r²SCAN gives Co4Fe3Ir (No. 123) an absolute local spin moment on Co including SOC of 2.01 μB, an absolute local spin moment on Ir including SOC of 0.85 μB and a total spin magnetic moment with spin-orbit coupling of 17.34 μB per formula unit.

r2SCAN+rVV10 predicts that RbLiU2Se4 (Cmcm) has an absolute local spin moment on U including SOC of 2.50 μB and a total spin magnetic moment with spin-orbit coupling of 5.77 μB per formula unit.

r2SCAN+U+rVV10 predicts that Cl6Te2W (No. 14) has an absolute local spin moment on W including SOC of 0.60 μB.

r2SCAN+rVV10 gives NpPu2Rb3S6 (No. 12) an absolute local spin moment on Np including SOC of 3.48 μB, an absolute local spin moment on Pu including SOC of 4.60 μB and a total spin magnetic moment with spin-orbit coupling of 13.58 μB per formula unit.

r2SCAN+rVV10 gives LaNa3Pu2Se6 (No. 12) an absolute local spin moment on Pu including SOC of 4.65 μB and a total spin magnetic moment with spin-orbit coupling of 9.72 μB per formula unit.

r²SCAN gives NbO6Ra2Yb (No. 225) an absolute local spin moment on Yb including SOC of 0.86 μB and a total spin magnetic moment with spin-orbit coupling of 0.91 μB per formula unit.

r2SCAN+U predicts that Li2O4PuRb2 (No. 12) has an absolute local spin moment on Pu including SOC of 3.39 μB.

r²SCAN gives AuMoV (No. 12) an absolute local spin moment on V including SOC of 1.47 μB and an absolute local spin moment on Mo including SOC of 0.18 μB.

r²SCAN gives CuO6WZn2 (No. 14) an absolute local spin moment on Cu including SOC of 0.63 μB.

r2SCAN+rVV10 predicts that K2Pa2Te6U (No. 12) has an absolute local spin moment on Pa including SOC of 1.16 μB, an absolute local spin moment on U including SOC of 2.57 μB and a total spin magnetic moment with spin-orbit coupling of 5.73 μB per formula unit.